Calculated properties

- Ti4Fe (I4/m): r2SCAN cell volume 153.2 Å³, number of formula units Z 2